DFT results

Task: estimate the r²SCAN+U result for Li5Ni2Fe5O12 (space group C2, monoclinic).
Answer: magnetic moment per atom 0.00 μB per atom

Task: estimate the r2SCAN meta-GGA result for Cs2Ba2TeO6 (space group C2/m, monoclinic).
Answer: electron effective mass m_n* (density of states) 0.52 mₑ, N_C (300 K) 9.5e+18 cm^-3, gap to the next-higher conduction band 1.54 eV, hole effective mass m_h* 2.9 mₑ, m_dh* 4.3 mₑ and valence band effective density of states N_v at 300 K 2.2e+20 cm^-3

Q: What does r²SCAN+D3(BJ) give for HP1-SiS2 (space group P2_1/c, monoclinic) (uniaxially strained by -3.6% along [001]) (remark: doubtful)?
A: The reciprocal of the direction-averaged inverse hole effective mass is 1.338 mₑ.

Task: estimate the DFT-LDA result for VNbC2 (space group P-6m2, hexagonal).
Answer: density of states within about 0.2 eV of the Fermi energy 0.575 states/eV per atom and average v_F 4.485 10⁵ m/s

Task: estimate the r2SCAN meta-GGA result for Pt5CuZn6 (space group P2/m, monoclinic).
Answer: avg. Bader charge (Pt) -0.74 e, avg. Bader charge (Cu) 0.12 e and avg. Bader charge (Zn) 0.60 e

Task: estimate the r2SCAN meta-GGA result for the (001) face of Pb6CdTeO10 (space group C222_1, orthorhombic) (top layer a half layer of O, then O and PbTe and, on the other side, top layer Pb, then a half layer of O and O).
Answer: mean specific surface energy 0.57 J m⁻², E − E_VBM of occupied surface states 0.16 eV and mean direction-averaged surface stress (tensile positive) 0.0 N/m

Q: What does r2SCAN meta-GGA give for Pd2AuSn4 (space group R-3m)?
A: The ΔH_f is -0.33 eV per atom.

Q: What does r2SCAN meta-GGA give for SrTiNiAs2 (space group I-4m2, tetragonal)?
A: The Pugh's ratio B/G is 2.34, the longitudinal speed of sound is 4.45 km s⁻¹, the transverse sound velocity is 2.32 km s⁻¹, the average sound velocity is 2.60 km s⁻¹, the Debye temperature θ_D is 283 K and the minimum lattice thermal conductivity κ_min is 0.68 W/m-K.

Task: estimate the r2SCAN meta-GGA result for Hf4IrAg (space group P4/mmm, tetragonal).
Answer: number of electrons in occupied 5d states per Hf atom 3.0, centre of gravity of the occupied Hf 5d states with respect to the Fermi energy -1.92 eV, number of electrons in occupied 5d states per Ir atom 8.0, centre of gravity of the occupied Ir 5d states with respect to the Fermi energy -3.50 eV, number of electrons in occupied 4d states per Ag atom 9.7 and centre of gravity of the occupied Ag 4d states with respect to the Fermi energy -5.40 eV

Task: estimate the r2SCAN meta-GGA result for BaAuAl2Si (space group I4mm).
Answer: (ρλ)_max (worst transport axis) 52.1 ×10⁻¹⁶ Ω m²

Task: estimate the r2SCAN meta-GGA result for the (01-12) face of NaAg2Y3F12 (space group P3, trigonal).
Answer: E_surf 0.71 J m⁻²

Q: What does r2SCAN meta-GGA give for PbEu(OH)2Br2 (space group Cm, monoclinic)?
A: The number of electrons in occupied 4p states per Br atom is 5.4 and the DOS-weighted average of E − E_VBM over occupied Br 4p states is -4.84 eV.

Q: What does r2SCAN meta-GGA give for AuGeNbO5 (space group P2_1/c, monoclinic)?
A: The density is 6.86 g/cm^3, the formation energy ΔE_cp relative to the most competing phases is 57 meV atom⁻¹ and the atomisation energy per atom is 5.40 eV per atom.

Task: estimate the HSE06 hybrid DFT result for Ca4La4IrRu (space group I4/mmm, tetragonal).
Answer: lowest optical phonon frequency at Γ (imaginary shown as negative) -48.49 cm-1

Task: estimate the r²SCAN with spin–orbit coupling result for Co4NiPt (space group Pmmm, orthorhombic).
Answer: orbital contribution to the Ni magnetic moment with spins oriented along the c axis 0.055 μB and orbital moment μ_L of Ni for b-axis magnetisation 0.049 μB

Task: estimate the r²SCAN+U shifted to the HSE06 gap result for PbZnMnF6 (space group P-31c).
Answer: photon energy hν at the 1 per micron onset of direct absorption 5.14 eV, calculated absorption onset relative to the band gap 0.65 eV, photon energy hν at the 10 per micron onset of direct absorption 6.32 eV, direct absorption coefficient at 589 nm 0.00 per μm and maximum theoretical PV efficiency for a 0.5-micrometer-thick absorber (direct absorption only) 0.0 %

Task: estimate the r²SCAN+rVV10 result for C11H14ClNO2 (space group P2_1, monoclinic).
Answer: ΔH_f -0.24 eV per atom

Q: What does r2SCAN meta-GGA give for MgPd3Al6 (space group P2_1/m, monoclinic)?
A: The bandwidth of hyperbolic dispersion is 0.00 eV and the average interband ε₂ between 800 and 2500 nm is 36.

Task: estimate the r2SCAN meta-GGA result for LuPdGa (space group Pnma).
Answer: g(E_F) 0.50 per eV per atom

Q: What does the RPA on formation and cohesion (on r²SCAN's orbitals) give for NaSbSe2 (space group R-3m, rhombohedral)?
A: The RPA atomization energy per atom is 2.83 eV per atom and the formation energy E_f at the RPA level is -0.71 eV per atom.

Task: estimate the r2SCAN meta-GGA result for V3S5 (space group P1).
Answer: magnetic moment per atom 0.00 μB per atom

Q: What does r2SCAN meta-GGA give for La2Cu3InGe4 (space group P-4m2, tetragonal)?
A: The number of electrons in occupied 4p states per Ge atom is 3.0 and the centre of gravity of the occupied Ge 4p states with respect to the Fermi energy is -3.28 eV.

Task: estimate the r2SCAN meta-GGA result for Cs2BaPu2O7 (space group I4/mmm, tetragonal).
Answer: calculated electronic band gap 1.13 eV

Task: estimate the r2SCAN meta-GGA result for Cs2LiLa(BO3)2 (space group Pbcm, orthorhombic).
Answer: phonon cut-off frequency ν_max 1350 cm-1, maximum longitudinal phonon frequency at the Gamma point 1350 cm-1, phonon band center 425 cm-1, first-moment Debye temperature 815 K, maximum phonon gap width Δω_max 270 cm-1 and energy of zero-point lattice vibrations 79.0 meV atom⁻¹